Computed values

crystal	symmetry	experimental value	theory	result
Ca3Pd2As4	C2/m	-	r²SCAN	convex hull distance ΔE_hull 75 meV atom⁻¹; crystal binding energy relative to isolated atoms 3.83 eV atom⁻¹; density of states at the Fermi energy 0.25 per eV per atom; bare Sommerfeld coefficient 5.31 mJ/(mol K²); mass per unit volume 5.62 g/cc
HfAs₂	Pnma	-	r²SCAN	convex hull distance ΔE_hull 0.0 meV atom⁻¹; crystal binding energy relative to isolated atoms 4.88 eV atom⁻¹; density of states at the Fermi energy 0.09 per eV per atom; bare Sommerfeld coefficient 0.63 mJ/(mol K²); mass per unit volume 9.66 g/cc; energy of formation including the spin-orbit interaction -0.839 eV atom⁻¹
CoIn3	Pnma	-	r²SCAN	convex hull distance ΔE_hull 65 meV atom⁻¹; crystal binding energy relative to isolated atoms 2.93 eV atom⁻¹; density of states at the Fermi energy 0.42 per eV per atom; bare Sommerfeld coefficient 3.92 mJ/(mol K²); mass per unit volume 8.46 g/cc
Ti₄CoIr₃	I4/mmm	-	r²SCAN	convex hull distance ΔE_hull 27 meV atom⁻¹; crystal binding energy relative to isolated atoms 6.42 eV atom⁻¹; density of states at the Fermi energy 0.71 per eV per atom; bare Sommerfeld coefficient 13.36 mJ/(mol K²); mass per unit volume 11.73 g/cc; energy of formation including the spin-orbit interaction -0.817 eV atom⁻¹
MgIn	Cm	-	r²SCAN	convex hull distance ΔE_hull 49 meV atom⁻¹; crystal binding energy relative to isolated atoms 2.14 eV atom⁻¹; density of states at the Fermi energy 0.40 per eV per atom; bare Sommerfeld coefficient 1.88 mJ/(mol K²); mass per unit volume 4.93 g/cc
La₄Rh₂Zn₅	P2/m	-	r²SCAN	convex hull distance ΔE_hull 108 meV atom⁻¹; crystal binding energy relative to isolated atoms 3.54 eV atom⁻¹; density of states at the Fermi energy 0.72 per eV per atom; bare Sommerfeld coefficient 18.7 mJ/(mol K²); mass per unit volume 6.98 g/cc
Sr₂CuAuAs₂	P-6m2	-	r²SCAN	convex hull distance ΔE_hull 21 meV atom⁻¹; crystal binding energy relative to isolated atoms 3.76 eV atom⁻¹; density of states at the Fermi energy 0.019 per eV per atom; bare Sommerfeld coefficient 0.30 mJ/(mol K²); mass per unit volume 6.84 g/cc; energy of formation including the spin-orbit interaction -0.988 eV atom⁻¹
ScRhPdBi	F-43m	-	r²SCAN	convex hull distance ΔE_hull 141 meV atom⁻¹; crystal binding energy relative to isolated atoms 4.57 eV atom⁻¹; density of states at the Fermi energy 0.57 per eV per atom; bare Sommerfeld coefficient 5.32 mJ/(mol K²); mass per unit volume 10.6 g/cc; energy of formation including the spin-orbit interaction -0.556 eV atom⁻¹
Mg₅Bi	R32	-	r²SCAN	convex hull distance ΔE_hull 117 meV atom⁻¹; crystal binding energy relative to isolated atoms 1.82 eV atom⁻¹; density of states at the Fermi energy 0.50 per eV per atom; bare Sommerfeld coefficient 7.08 mJ/(mol K²); mass per unit volume 3.84 g/cc; energy of formation including the spin-orbit interaction -0.004 eV atom⁻¹
La5NSe4	I4/mmm	-	r2SCAN+rVV10	convex hull distance ΔE_hull 83 meV atom⁻¹; crystal binding energy relative to isolated atoms 5.73 eV atom⁻¹; density of states at the Fermi energy 0.46 per eV per atom; bare Sommerfeld coefficient 10.9 mJ/(mol K²); mass per unit volume 6.44 g/cc
Ti₄Rh₂N	Fd-3m	-	r²SCAN	convex hull distance ΔE_hull 10 meV atom⁻¹; crystal binding energy relative to isolated atoms 6.00 eV atom⁻¹; density of states at the Fermi energy 1.03 per eV per atom; bare Sommerfeld coefficient 17.08 mJ/(mol K²); mass per unit volume 7.09 g/cc
SrIn₃	Cmcm	-	r²SCAN	convex hull distance ΔE_hull 47 meV atom⁻¹; crystal binding energy relative to isolated atoms 2.69 eV atom⁻¹; density of states at the Fermi energy 0.34 per eV per atom; bare Sommerfeld coefficient 3.20 mJ/(mol K²); mass per unit volume 6.20 g/cc
ErBe₁₃	Fm-3c	density 3.543 g/cm³ (X-ray density)	r²SCAN	convex hull distance ΔE_hull 0.0 meV atom⁻¹; density of states at the Fermi energy 0.17 per eV per atom; bare Sommerfeld coefficient 5.7 mJ/(mol K²); mass per unit volume 3.62 g/cc
RhTeS	P21/c	-	r²SCAN	convex hull distance ΔE_hull 106 meV atom⁻¹; crystal binding energy relative to isolated atoms 3.97 eV atom⁻¹; density of states at the Fermi energy 0.67 per eV per atom; bare Sommerfeld coefficient 4.77 mJ/(mol K²); mass per unit volume 7.26 g/cc; energy of formation including the spin-orbit interaction -0.409 eV atom⁻¹
WAlSi	Fdd2	-	r²SCAN	convex hull distance ΔE_hull 21 meV atom⁻¹; crystal binding energy relative to isolated atoms 5.64 eV atom⁻¹; density of states at the Fermi energy 0.42 per eV per atom; bare Sommerfeld coefficient 2.97 mJ/(mol K²); mass per unit volume 9.33 g/cc; energy of formation including the spin-orbit interaction -0.213 eV atom⁻¹
Sc6RuRh	I4/mmm	-	r²SCAN	convex hull distance ΔE_hull 55 meV atom⁻¹; crystal binding energy relative to isolated atoms 4.91 eV atom⁻¹; density of states at the Fermi energy 0.57 per eV per atom; bare Sommerfeld coefficient 10.72 mJ/(mol K²); mass per unit volume 4.70 g/cc
MnOAt₂	C2/m	-	r2SCAN+U+rVV10	convex hull distance ΔE_hull 288 meV atom⁻¹; density of states at the Fermi energy 0.15 per eV per atom; bare Sommerfeld coefficient 1.40 mJ/(mol K²); mass per unit volume 6.81 g/cc; energy of formation including the spin-orbit interaction -0.688 eV atom⁻¹
WCr₂Ni₉	P4/mmm	-	r²SCAN	convex hull distance ΔE_hull 40 meV atom⁻¹; crystal binding energy relative to isolated atoms 4.72 eV atom⁻¹; density of states at the Fermi energy 0.82 per eV per atom; bare Sommerfeld coefficient 23.3 mJ/(mol K²); mass per unit volume 9.99 g/cc; energy of formation including the spin-orbit interaction 0.015 eV atom⁻¹
VMo₃	Immm	-	r²SCAN	convex hull distance ΔE_hull 2 meV atom⁻¹; crystal binding energy relative to isolated atoms 5.49 eV atom⁻¹; density of states at the Fermi energy 0.48 per eV per atom; bare Sommerfeld coefficient 4.48 mJ/(mol K²); mass per unit volume 9.38 g/cc
ScMgPd₄Ga₂	P4/mmm	-	r²SCAN	convex hull distance ΔE_hull 11 meV atom⁻¹; crystal binding energy relative to isolated atoms 4.26 eV atom⁻¹; density of states at the Fermi energy 0.47 per eV per atom; bare Sommerfeld coefficient 8.80 mJ/(mol K²); mass per unit volume 8.54 g/cc
Cr₂Mn₄Ga₃C₃	C2/c	-	r²SCAN	convex hull distance ΔE_hull 0.0 meV atom⁻¹; crystal binding energy relative to isolated atoms 4.43 eV atom⁻¹; density of states at the Fermi energy 0.31 per eV per atom; bare Sommerfeld coefficient 8.6 mJ/(mol K²); mass per unit volume 6.71 g/cc
Y₈CuGe₅	I-4	-	r²SCAN	convex hull distance ΔE_hull 61 meV atom⁻¹; crystal binding energy relative to isolated atoms 4.85 eV atom⁻¹; density of states at the Fermi energy 0.43 per eV per atom; bare Sommerfeld coefficient 14.1 mJ/(mol K²); mass per unit volume 5.50 g/cc
V₈Al	I4/mmm	-	r²SCAN	convex hull distance ΔE_hull 43 meV atom⁻¹; crystal binding energy relative to isolated atoms 4.63 eV atom⁻¹; density of states at the Fermi energy 0.97 per eV per atom; bare Sommerfeld coefficient 20.61 mJ/(mol K²); mass per unit volume 5.84 g/cc
LaMgNiIn₃	Pmma	-	r²SCAN	convex hull distance ΔE_hull 0.0 meV atom⁻¹; crystal binding energy relative to isolated atoms 3.39 eV atom⁻¹; density of states at the Fermi energy 0.27 per eV per atom; bare Sommerfeld coefficient 3.78 mJ/(mol K²); mass per unit volume 7.06 g/cc